Computed values

Compound & Space group & Case & Method & Computed VBM–CBM gap [eV] \\
\hline
Sc4BBi2 & I4/mmm & - & r2SCAN meta-GGA & 0.00 \\
Cr$_3$Sb(PO$_4$)$_4$ & Pm, no. 6 & - & HSE06 hybrid DFT & 2.59 \\
NaYO2 & P63/mmc & - & BEEF-vdW & 3.96 \\
Mg$_2$SeS & P$\bar{4}$m2, no. 115 & 3/3 SL & B1WC & 3.76 \\